[TASK] MgBeSi2As4 (I-4): calculated min. direct gap minus Eg (TASK mGGA) = 0.00 eV